Cs$_{2}$N$_{4}$O$_{3}$ (space group Pmc2$_{1}$)
functional: r2SCAN+rVV10
formation energy: -0.74 eV/atom

CaIrInSn (space group Cmc21)
functional: r2SCAN
interband ε2 (0.5 eV): 45
interband ε2 (0.75 eV): 33
interband ε2 (1 eV): 20
interband ε2 (1.25 eV): 18
interband ε2 (1.5 eV): 22
interband ε2 (2 eV): 12

Ba$_{3}$O (space group Cmme)
functional: LDA
bulk modulus: 10 GPa

Cu2HfZr2S8 (space group C2/m)
functional: PET-OMat-S (machine-learned potential)
lowest optical phonon at the zone centre (negative if imaginary): 67.42 cm⁻¹

C$_{6}$F$_{6}$ (space group P2$_{1}$/c)
functional: r2SCAN+D4
electron effective mass: 0.68 m_e

CuNiZrSc (space group Amm2)
functional: r2SCAN
nearest neighbours (Ni–Cu): 2.61 Å
nearest neighbours (Zr–Ni): 2.68 Å
nearest neighbours (Sc–Cu): 2.70 Å

CaGe$_{2}$O$_{5}$ (space group P$\bar{1}$)
functional: DD-RSH-CAM with spin-orbit coupling
calculated excess of the least direct gap over the band gap by DD-RSH-CAM: 0.04 eV

SrCO$_{3}$(001) (Pnma)/Ge$_{2}$ON$_{2}$(100) (Cmc2$_{1}$) junction
functional: r2SCAN+rVV10 with HSE06 band edges
valence offset (film less substrate): 2.33 eV
conduction offset (film less substrate): 4.27 eV

GaLiK$_{2}$F$_{6}$ (space group Fm$\bar{3}$m), substitutional Ni on the Li site ($\mathrm{Ni_{Li}}$)
functional: r2SCAN with HSE06 band edges
remark: further charges may be stable
transition level above valence band (0/-1): 8.97 eV

AlFe$_{2}$CrB$_{4}$ (space group Pmmm)
functional: r2SCAN
resistivity times mean free path along worst axis: 36.1 ×10⁻¹⁶ Ω m²

Ga$_{8}$Ag$_{3}$Er$_{3}$ (space group Immm)
functional: r2SCAN
remark: metallic, and in good metals electrons carry most of the heat
bulk over shear modulus: 1.82
longitudinal sound speed: 4.22 km/s
transverse sound speed: 2.38 km/s
mean sound speed: 2.65 km/s
Debye temperature: 298 K
minimum lattice thermal conductivity: 0.72 W/(m K)

CrAl$_{2}$O$_{5}$ (space group Cmcm)
functional: r2SCAN+U
energy above hull: 62 meV/atom
density: 3.92 g/cm³